DFT (r2SCAN) gives CeLi₈S₆ in R3̄ an occupation n_5d per Ce atom of 2.2, an occupation n_4f per Ce atom of 1.0, an occupied Ce 4f band center relative to the valence band maximum of -0.55 eV, an occupation n_3p per S atom of 5.1 and an occupied S 3p band center relative to the valence band maximum of -1.17 eV.

DFT (r2SCAN) predicts that Ti2Fe3 in I4/mmm has an ε″ (interband, 0.5 eV) of 54, an ε″ (interband, 0.75 eV) of 43, an ε″ (interband, 1 eV) of 33, an ε″ (interband, 1.25 eV) of 31, an ε″ (interband, 1.5 eV) of 27 and an ε″ (interband, 2 eV) of 20.

r²SCAN+rVV10 gives face-centered cubic Au(100)/orthorhombic Mg₂SiO₄(100) (remark: this method failed a lab check: work of separation) a work of separation W_sep of 0.856 J m-2.

Boltzmann equation in r²SCAN predicts that orthorhombic MgGeN2 in Pna21 has an off-diagonal share of the lattice thermal conductivity at room temperature from r2SCAN Boltzmann transport of 0.40 %, a κL anisotropy (max/min) at room temperature from the r²SCAN phonon BTE of 1.08, a lowest principal lattice thermal conductivity at room temperature from the phonon Boltzmann equation with r2SCAN force constants of 62.58 W/m-K, a mean phonon Γ/ω (r2SCAN, 300 K) of 0.4 % and an average lattice thermal conductivity at room temperature (r2SCAN) of 65.4 W/m-K.

HSE06+SOC gives negative charge carriers (e⁻) in Au₂ZnO₄ in I4₁/a a thermopower at 600 K for a doping level of 1e+18 cm⁻³ of -797 uV/K, a thermopower at 600 K for a doping level of 1e+19 cm⁻³ of -599 uV/K, a thermopower at 600 K for a doping level of 1e+20 cm⁻³ of -400 uV/K and a thermopower at 600 K for a doping level of 1e+21 cm⁻³ of -204 uV/K.

DFT (r2SCAN) predicts that AlFeV in I4mm has a magnetisation μ0M of 0.20 T and a degree of spin polarisation at the Fermi energy of -1 %.

DFT (r2SCAN) gives AuRb in Pm3̄m an αe of 1.29, an Eb (electron polaron) of 15 meV, a polaron effective mass m*p (electron) of 0.34 m_e, a hole Fröhlich parameter αh of 1.01, a h⁺ polaron binding energy of 11 meV and a polaron-renormalized hole effective mass of 0.22 m_e.

r²SCAN+rVV10 gives tetragonal Mo₂N(101)/rhombohedral RbErO₂(101̄4) a shortest film–substrate distance of 2.00 Å.

HSE06+SOC gives holes in PdGeO4 in C2/m a thermopower at room temperature for a doping level of 1e+18 cm⁻³ of 692 uV/K, a thermopower at room temperature for a doping level of 1e+19 cm⁻³ of 494 uV/K, a thermopower at room temperature for a doping level of 1e+20 cm⁻³ of 300 uV/K and a thermopower at room temperature for a doping level of 1e+21 cm⁻³ of 128 uV/K.

DFT (r2SCAN) gives CdZr₂C in P6₃/mmc (at the lattice parameters of Zr₂InC) a phonon-limited in-plane resistivity ρab at room temperature of 20.96 micro-ohm cm, a c-axis resistivity due to electron-phonon scattering at room temperature of 118.9 micro-ohm cm, an electron-phonon coupling constant λ of 0.357 and an electronic MFP λe (T = 300 K) of 5.984 nm.

r²SCAN+SOC gives VAl₂La₃O₉ in C2/m a m_orb(V) for M ∥ b of -0.036 μ_B.

r²SCAN+rVV10 shifted to the HSE06 gap predicts that KYPdCl6 in P312 has a long-wavelength refractive index of 1.77, a high-frequency dielectric constant ε∞ of 3.12, an optical constant n at 589 nm of 1.82, a zero-frequency electronic birefringence Δn(0) of 0.027, a refractive-index anisotropy at 589 nm of 0.031 and an Abbe no. of 18.

r²SCAN with HSE06 band edges gives an O interstitial in barium tetragermanate-type BaSi₄O₉ in P321 (growth conditions most conducive to defect formation) a formation energy (EF = Eg/2) of 3.18 eV.

hybrid DFT (HSE06) gives W₃CsCl₉ in P3̄ a calculated lowest direct bandgap of 1.49 eV.

SevenNet-0 (machine-learned potential) gives Rb2SnH5F in I4mm a heat of formation of -0.54 eV atom⁻¹.

r²SCAN+rVV10 with HSE06 band edges predicts that an As dopant on a Ge site in α-GeSe in Pnma has an E_ZPL (hole capture, initial charge -1) of 0.81 eV.

DFT-PBEsol gives Zn₂Cd₄SeS₃Te₂ in C2 a mh* (harmonic average over directions) of 0.175 m_e, an arithmetic mean of the Voigt and Reuss shear moduli of 18.92 GPa, a Young's modulus (Voigt–Reuss–Hill average) of 50.98 GPa, a maximum zone-centre phonon frequency ω_max of the modelled cell of 278.5 cm^-1, a ΔH_mix relative to Cd₂ZnS₂Te (Imm2) and Cd₂ZnSe₂Te (Imm2) of 1.663 meV atom⁻¹ and a Poisson's ratio (Voigt–Reuss–Hill average) of 0.347.

r²SCAN+rVV10 with HSE06 band edges gives a Se-on-Mo antisite defect in MoWSe₄ in Cmm2 (growth conditions most conducive to defect formation) (remark: further charges may be stable) a formation energy (EF = Eg/2) of 2.61 eV.

HSE06+D3 predicts that SiH₃Br in Cmc2₁ (P = 3 GPa) (remark: without LO-TO splitting) has a highest Γ-point phonon frequency of 2346 cm^-1.

DFT-PBEsol predicts that Pt₂FeW in I4/mmm (remark: without LO-TO splitting) has a highest Γ-point phonon frequency of 235 cm^-1.

DFT (r2SCAN) predicts that La2Ni4InSi3 in P-4m2 has an average atomic basin volume of lanthanum from Bader analysis of 20.2 Å3, an average atomic basin volume of nickel from Bader analysis of 15.1 Å3, an average atomic basin volume of indium from Bader analysis of 18.3 Å3 and an average atomic basin volume of silicon from Bader analysis of 17.2 Å3.

r²SCAN with hybrid band edges gives the amorphous Sc₀.₆Ti₀.₄O₁.₇–4H-SiC interface (remark: a learned potential made the glass; this method failed a lab check: barrier for electrons) an electron tunneling barrier of -0.253 eV.

DFT (r2SCAN) predicts that PtCo₃ in Pmm2 has a colour parameter L* of 86, an a* (CIELAB colour) of -1, a b* (CIELAB color) of 2 and a chroma (C*ab) of 2.

LDA+SOC predicts that CeNaS₂ in R3̄m has a maximum atom-resolved spin moment of 0.852 μ_B and a largest magnitude of the atomic orbital moment μL of 0.928 μ_B.